[r2SCAN+rVV10] Ni3Si2Te4 (space group R-3m): ε_d of occupied Ni states = -3.01 eV